Simulation summary

r2SCAN+rVV10 predicts that the NbB2(10-11) (P6/mmm)/CuAl2(110) (I4/mcm) interface has a work of separation of 2.53 J/m², a shortest distance across of 2.17 Å and a contact potential of -0.0774 eV.

r2SCAN+rVV10 gives the Mo(110) (Im-3m)/Bi2Al4O9(001) (Pbam) interface (remark: this method failed a lab check: work of separation) a work of separation of 1.67 J/m².

r2SCAN+rVV10 predicts that the Rb2TeCl6(100) (Fm-3m)/AgTaF6(001) (P4_2/mcm) interface has a work of separation of 0.432 J/m², a shortest distance across of 2.40 Å and an interface dipole of -0.461 eV.

r2SCAN+rVV10 gives the Ca2ZnN2(001) (I4/mmm)/Ag3PSe4(110) (Pmn2_1) interface a work of separation of 0.73 J/m², a shortest distance across of 2.12 Å and an interface dipole of -2.71 eV.

r2SCAN+rVV10 predicts that the Ni2Ge(100) (Pnma)/CdSe(11-20) (P6_3mc) interface (remark: this method failed a lab check: work of separation) has a work of separation of 1.10 J/m².

r2SCAN+rVV10 gives the Nb21S8(110) (I4/m)/C(0001) (P6_3/mmc) interface a work of separation of 1.21 J/m², a shortest distance across of 2.29 Å and a contact potential of -0.764 eV.

r2SCAN+rVV10 gives the TbTe(100) (Fm-3m)/AlGaAs2(100) (P-4m2) [zincblende (110)] interface (remark: this method failed a lab check: work of separation) a work of separation of 0.894 J/m².

r2SCAN+rVV10 predicts that the PbI2(0001) (P6_3mc) [4H polytype]/Al2O3(0001) (R-3c) interface has a work of separation of 0.347 J/m², a shortest distance across of 2.99 Å and an interface dipole of -1.22 eV.

r2SCAN+rVV10 predicts that the TeO2(101) (P4_12_12)/AlTaO4(010) (Pbcn) interface has a work of separation of 1.15 J/m², a shortest distance across of 1.85 Å and an interface dipole of -0.57 eV.

r2SCAN+rVV10 predicts that the Pd2B(010) (Pnnm)/Cu(100) (Fm-3m) interface, coincidence cell 2 has a work of separation of 2.76 J/m², a shortest distance across of 2.43 Å and a contact potential of -0.0519 eV.

r2SCAN+rVV10 gives the BaNiO3(11-20) (P6_3/mmc)/SrTe(100) (Fm-3m) interface a work of separation of 0.889 J/m², a shortest distance across of 2.46 Å and an interface dipole of -0.182 eV.

r2SCAN+rVV10 predicts that the Cu2CdSiTe4(001) (I-42m)/Sb2Se3(100) (Pnma) interface has a work of separation of 0.291 J/m², a shortest distance across of 2.39 Å and an interface dipole of 0.299 eV.

r2SCAN+rVV10 predicts that the TaB(010) (Cmcm)/HoTe(100) (Fm-3m) interface has a work of separation of 2.37 J/m², a shortest distance across of 2.75 Å and a contact potential of 1.12 eV.

r2SCAN+rVV10 predicts that the ZnS(100) (F-43m)/Cu2ZnSnS4(001) (I-4) interface, coincidence cell 2 has a work of separation of 1.63 J/m² and a shortest distance across of 2.24 Å.

r2SCAN+rVV10 predicts that Fm-3m Mg2Sn(110) on I-42d CuGaS2(101) has a work of separation of 0.964 J/m², a shortest distance across of 2.47 Å and an interface dipole of -1.04 eV.

r2SCAN+rVV10 predicts that the Mg2Si(110) (Fm-3m)/GaN(110) (F-43m) interface has a work of separation of 2.22 J/m², a shortest distance across of 2.09 Å and an interface dipole of -0.17 eV.

r2SCAN+rVV10 predicts that the MnPt(101) (P4/mmm)/BaGeO3(001) (P2_12_12_1) interface (remark: this method failed a lab check: work of separation) has a work of separation of 1.06 J/m².

r2SCAN+rVV10 gives the LaRh(010) (Cmcm)/TbHg(110) (Pm-3m) interface a work of separation of 1.67 J/m², a shortest distance across of 2.71 Å and a contact potential of -0.93 eV.

r2SCAN+rVV10 gives the KHgF3(110) (Pm-3m)/BN(0001) (P6_3/mmc) interface a work of separation of 0.28 J/m², a shortest distance across of 2.67 Å and an interface dipole of 0.14 eV.

r2SCAN+rVV10 predicts that Ag(001) on WO3(−101) (monoclinic tungsten trioxide structure) (remark: this method failed a lab check: a work of adhesion's change between two substrates) has a work of separation of 0.72 J/m², a work of adhesion (at most twice the metal's surface energy) of 0.72 J/m² and a contact angle of 116 degrees.

r2SCAN+rVV10 predicts that the Sc2C(0001) (P-3m1)/Nb2GaC(0001) (P6_3/mmc) interface has a work of separation of 3.41 J/m², a shortest distance across of 2.81 Å and a contact potential of 0.00 eV.

r2SCAN+rVV10 gives P6/mmm TaB2(10-12) on Pbcm PbO(100), fit 2 (remark: this method failed a lab check: work of separation) a work of separation of 1.17 J/m².

r2SCAN+rVV10 gives Rh(001) on a MgCO3(10−14) substrate (remark: this method failed a lab check: a work of adhesion's change between two substrates) a work of separation of 0.830 J/m², a work of adhesion (at most twice the metal's surface energy) of 0.830 J/m² and a contact angle of 137 degrees.

r2SCAN+rVV10 gives the GaSe(0001) (P-6m2)/BaO(100) (Fm-3m) interface a work of separation of 0.300 J/m², a shortest distance across of 3.54 Å and an interface dipole of 0.678 eV.

r2SCAN+rVV10 predicts that the LiBr(100) (Fm-3m)/Bi2OS2(001) (P4/nmm) interface, coincidence cell 2 has a work of separation of 0.254 J/m², a shortest distance across of 2.81 Å and an interface dipole of 0.0114 eV.

r2SCAN+rVV10 predicts that the Nb4O5(100) (P4_2/nmc)/AgSbF6(110) (Ia-3) interface (remark: this method failed a lab check: work of separation) has a work of separation of 3.15 J/m².

r2SCAN+rVV10 gives I4mm Pb2ZrTiO6(110) [perovskite (100)] on I-42d MgGeAs2(001) a work of separation of 1.09 J/m², a shortest distance across of 2.00 Å and an interface dipole of -1.28 eV.

r2SCAN+rVV10 gives the Nb3B4(001) (Immm)/AlSb(110) (F-43m) interface (remark: this method failed a lab check: work of separation) a work of separation of 2.83 J/m².

r2SCAN+rVV10 predicts that the ZnSe(111)B (F-43m)/La2O2S(0001) (P-3m1) interface, coincidence cell 3 has a work of separation of 1.00 J/m², a shortest distance across of 1.86 Å and an interface dipole of 0.593 eV.

r2SCAN+rVV10 predicts that the Te4O9(0001) (R-3)/BN(111)B (F-43m) interface has a work of separation of 1.38 J/m², a shortest distance across of 1.31 Å and an interface dipole of 0.42 eV.

r2SCAN+rVV10 gives P42/nmc HfO2(100) on P6/mmm Li3N(10-10) a work of separation of 1.81 J/m², a shortest distance across of 1.72 Å and an interface dipole of 1.42 eV.

r2SCAN+rVV10 gives Fm-3m NdSe(100) on Fd-3m Fe3O4(100) a work of separation of 2.64 J/m², a shortest distance across of 2.24 Å and a contact potential of -2.31 eV.